Simulation summary

| compound | symmetry | functional | remark | result |
|---|---|---|---|---|
| orthorhombic Zr3O3N2 | Cmcm | HSE06 | - | a-axis lattice thermal conductivity at 300 K (BTE, HSE06) 16.37 W/mK; κph,b (300 K, HSE06 BTE) 12.77 W/mK; lattice thermal conductivity along the c axis at 300 K (BTE, HSE06) 17.90 W/mK; phonon mean free path at 50% cumulative lattice thermal conductivity at 300 K (BTE, HSE06) 92.9 nm; direction-averaged LTC in the isotopically pure limit at 300 K (phonon BTE at the HSE06 level) 15.86 W/mK; proportion of heat-carrying phonon scattering due to 4-phonon interactions at 300 K (Peierls-Boltzmann equation, HSE06 hybrid functional) 4.0 % |
| Sc2O2S | P63/mmc | HSE06 | - | a-axis lattice thermal conductivity at 300 K (BTE, HSE06) 16.40 W/mK; κph,b (300 K, HSE06 BTE) 16.40 W/mK; lattice thermal conductivity along the c axis at 300 K (BTE, HSE06) 11.29 W/mK; phonon mean free path at 50% cumulative lattice thermal conductivity at 300 K (BTE, HSE06) 19.0 nm; direction-averaged LTC in the isotopically pure limit at 300 K (phonon BTE at the HSE06 level) 14.80 W/mK; proportion of heat-carrying phonon scattering due to 4-phonon interactions at 300 K (Peierls-Boltzmann equation, HSE06 hybrid functional) 4.7 % |
| orthorhombic RbCu2VS4 | Ama2 | HSE06 | - | a-axis lattice thermal conductivity at 300 K (BTE, HSE06) 0.40 W/mK; κph,b (300 K, HSE06 BTE) 0.21 W/mK; lattice thermal conductivity along the c axis at 300 K (BTE, HSE06) 0.76 W/mK; phonon mean free path at 50% cumulative lattice thermal conductivity at 300 K (BTE, HSE06) 4.0 nm; direction-averaged LTC in the isotopically pure limit at 300 K (phonon BTE at the HSE06 level) 0.46 W/mK; proportion of heat-carrying phonon scattering due to 4-phonon interactions at 300 K (Peierls-Boltzmann equation, HSE06 hybrid functional) 31.3 % |
| Bi2FeGaO6 | P1 | HSE06 | without scattering by spins | a-axis lattice thermal conductivity at 300 K (BTE, HSE06) 2.47 W/mK; κph,b (300 K, HSE06 BTE) 2.29 W/mK; lattice thermal conductivity along the c axis at 300 K (BTE, HSE06) 2.25 W/mK; direction-averaged LTC in the isotopically pure limit at 300 K (phonon BTE at the HSE06 level) 2.51 W/mK; largest principal value of the lattice thermal conductivity tensor at 300 K (HSE06, phonon BTE) 3.47 W/mK |
| rhombohedral RbLi6NbO6 | R-3m | HSE06 | - | a-axis lattice thermal conductivity at 300 K (BTE, HSE06) 6.32 W/mK; κph,b (300 K, HSE06 BTE) 6.32 W/mK; lattice thermal conductivity along the c axis at 300 K (BTE, HSE06) 6.81 W/mK; phonon mean free path at 50% cumulative lattice thermal conductivity at 300 K (BTE, HSE06) 31.9 nm; direction-averaged LTC in the isotopically pure limit at 300 K (phonon BTE at the HSE06 level) 6.58 W/mK; proportion of heat-carrying phonon scattering due to 4-phonon interactions at 300 K (Peierls-Boltzmann equation, HSE06 hybrid functional) 6.6 % |